When TiNbAlC [P-6m2] is calculated with r²SCAN (remark: metallic, and in good metals electrons carry most of the heat), the electronic thermal conductivity by Wiedemann Franz at 300 K is 32 W/(m K), the bulk over shear modulus is 1.37, the longitudinal sound speed is 7.95 km/s, the transverse sound speed is 4.84 km/s, the mean sound speed is 5.35 km/s, the Debye temperature is 658 K and the minimum lattice thermal conductivity is 1.7 W/(m K).
When Y3Ir2CuAl3 [P-62m] is calculated with r²SCAN (remark: metallic, and in good metals electrons carry most of the heat), the electronic thermal conductivity by Wiedemann Franz at 300 K is 18 W/(m K), the bulk over shear modulus is 2.43, the longitudinal sound speed is 4.78 km/s, the transverse sound speed is 2.46 km/s, the mean sound speed is 2.76 km/s, the Debye temperature is 309 K and the minimum lattice thermal conductivity is 0.76 W/(m K).
When Zr4TiZn [P4/mmm] is calculated with r²SCAN (remark: metallic, and in good metals electrons carry most of the heat), the electronic thermal conductivity by Wiedemann Franz at 300 K (PBEsol) is 9.7 W/(m K), the bulk over shear modulus is 2.69, the longitudinal sound speed is 4.79 km/s, the transverse sound speed is 2.39 km/s, the mean sound speed is 2.68 km/s, the Debye temperature is 289 K and the minimum lattice thermal conductivity is 0.70 W/(m K).
When Mg2In [Pmmn] is calculated with r²SCAN (remark: metallic, and in good metals electrons carry most of the heat), the electronic thermal conductivity by Wiedemann Franz at 300 K (PBEsol) is 80 W/(m K), the bulk over shear modulus is 2.33, the longitudinal sound speed is 4.25 km/s, the transverse sound speed is 2.22 km/s, the mean sound speed is 2.49 km/s, the Debye temperature is 261 K and the minimum lattice thermal conductivity is 0.60 W/(m K).
We ran r²SCAN on YMgAg [P-62m] (remark: metallic, and in good metals electrons carry most of the heat) and found that its electronic thermal conductivity by Wiedemann Franz at 300 K is 21 W/(m K), its bulk over shear modulus is 3.24, its longitudinal sound speed is 4.08 km/s, its transverse sound speed is 1.91 km/s, its mean sound speed is 2.15 km/s, its Debye temperature is 223 K and its minimum lattice thermal conductivity is 0.54 W/(m K).
When V3GaC2 [P63/mmc] is calculated with r²SCAN (remark: metallic, and in good metals electrons carry most of the heat), the electronic thermal conductivity by Wiedemann Franz at 300 K is 26 W/(m K), the bulk over shear modulus is 1.42, the longitudinal sound speed is 8.14 km/s, the transverse sound speed is 4.90 km/s, the mean sound speed is 5.42 km/s, the Debye temperature is 730 K and the minimum lattice thermal conductivity is 2.0 W/(m K).
When Li2PtAl [F-43m] is calculated with r²SCAN (remark: metallic, and in good metals electrons carry most of the heat), the electronic thermal conductivity by Wiedemann Franz at 300 K is 100 W/(m K), the bulk over shear modulus is 2.26, the longitudinal sound speed is 4.49 km/s, the transverse sound speed is 2.37 km/s, the mean sound speed is 2.65 km/s, the Debye temperature is 331 K and the minimum lattice thermal conductivity is 0.90 W/(m K).
When Hf3Si2 [P4/mbm] is calculated with r²SCAN (remark: metallic, and in good metals electrons carry most of the heat), the electronic thermal conductivity by Wiedemann Franz at 300 K is 21 W/(m K), the bulk over shear modulus is 1.42, the longitudinal sound speed is 5.15 km/s, the transverse sound speed is 3.10 km/s, the mean sound speed is 3.43 km/s, the Debye temperature is 390 K and the minimum lattice thermal conductivity is 0.92 W/(m K).
When Ni2In3 [P-3m1] is calculated with r²SCAN (remark: metallic, and in good metals electrons carry most of the heat), the electronic thermal conductivity by Wiedemann Franz at 300 K is 100 W/(m K), the bulk over shear modulus is 1.98, the longitudinal sound speed is 4.59 km/s, the transverse sound speed is 2.52 km/s, the mean sound speed is 2.81 km/s, the Debye temperature is 321 K and the minimum lattice thermal conductivity is 0.79 W/(m K).
When Hf6CN [P-31c] is calculated with r²SCAN (remark: metallic, and in good metals electrons carry most of the heat), the electronic thermal conductivity by Wiedemann Franz at 300 K is 5.3 W/(m K), the bulk over shear modulus is 2.04, the longitudinal sound speed is 4.46 km/s, the transverse sound speed is 2.43 km/s, the mean sound speed is 2.71 km/s, the Debye temperature is 309 K and the minimum lattice thermal conductivity is 0.76 W/(m K).
When NiAs-type CrTe [P63/mmc] is calculated with r²SCAN (remark: metallic, and in good metals electrons carry most of the heat), the electronic thermal conductivity by Wiedemann Franz at 300 K (PBEsol) is 22 W/(m K), the bulk over shear modulus is 3.25, the longitudinal sound speed is 3.83 km/s, the transverse sound speed is 1.79 km/s, the mean sound speed is 2.02 km/s, the Debye temperature is 209 K and the minimum lattice thermal conductivity is 0.50 W/(m K).
When SrPt6B2 [P6/mmm] is calculated with r²SCAN (remark: metallic, and in good metals electrons carry most of the heat), the electronic thermal conductivity by Wiedemann Franz at 300 K is 87 W/(m K), the bulk over shear modulus is 3.52, the longitudinal sound speed is 4.11 km/s, the transverse sound speed is 1.87 km/s, the mean sound speed is 2.10 km/s, the Debye temperature is 245 K and the minimum lattice thermal conductivity is 0.67 W/(m K).